EuAg (Pnma)
functional: HSE06
theoretical band gap: 0.00 eV

Cr4ZnC2P (P-6m2), (11-20) surface, 7.2 Å film
functional: PBEsol
theoretical band gap: 0.00 eV